When ordered BaMg₁.₅Zn₀.₅ (space group R3̄m) is calculated with r²SCAN, the resistivity times mean free path along worst axis is 18.2 ×10⁻¹⁶ Ω m² and the spin polarisation of current is 7 %.
We ran r²SCAN on La₄CO₃ (space group Cmmm) and found that its resistivity times mean free path along worst axis is 17.1 ×10⁻¹⁶ Ω m².
When BaGaBi2 (space group C2/c) is calculated with r2SCAN+rVV10, the resistivity times mean free path along worst axis is 47.4 ×10⁻¹⁶ Ω m².
When LiBaPt₂Sn₂ (space group P3̄m1) is calculated with r²SCAN, the resistivity times mean free path along worst axis is 108 ×10⁻¹⁶ Ω m².
We ran r²SCAN on ErFe4Ge2 (space group P42/mnm) and found that its resistivity times mean free path along worst axis is 20.8 ×10⁻¹⁶ Ω m² and its spin polarisation of current is 44 %.
We ran r²SCAN on CrNi₉Al₂ (space group P4/mmm) and found that its resistivity times mean free path along worst axis is 33.8 ×10⁻¹⁶ Ω m² and its spin polarisation of current is -12 %.
When Nb₄Fe₄Si₇ (space group I4/mmm) is calculated with r²SCAN, the resistivity times mean free path along worst axis is 26.8 ×10⁻¹⁶ Ω m².
We ran r²SCAN on Ni₃Cu (space group I4/mmm) and found that its resistivity times mean free path along worst axis is 9.21 ×10⁻¹⁶ Ω m² and its spin polarisation of current is 60 %.